First-principles data

1. hexagonal P₃Sc₄Te (P6₃/mmc, hexagonal): r2SCAN+rVV10 surface energy of the lowest termination of the easiest face 1.22 J/m², work function of the lowest termination of the easiest face 4.73 eV
2. orthorhombic FeGe₃Mn₂ (Cmmm, orthorhombic): DFT (r2SCAN) surface energy of the lowest termination of the easiest face 0.97 J/m², work function of the lowest termination of the easiest face 5.00 eV
3. tetragonal Al₃Fe₂ (I4/mmm, tetragonal): DFT (r2SCAN) surface energy of the lowest termination of the easiest face 1.16 J/m², work function of the lowest termination of the easiest face 3.13 eV
4. orthorhombic BaIn₂Rh (Cmcm, orthorhombic): DFT (r2SCAN) surface energy of the lowest termination of the easiest face 0.29 J/m², work function of the lowest termination of the easiest face 2.08 eV